r2SCAN + spin-orbit coupling run on Ni3Ir (R-3m) finished: magnetic hardness parameter = 3.58, bound on the energy product = 99 kJ/m³, spin magnetisation = 0.70 T
r2SCAN + spin-orbit coupling run on Fe₂Pd₃Pt (Cmmm) finished: magnetic hardness parameter = 0.94, bound on the energy product = 234 kJ/m³, spin magnetisation = 1.08 T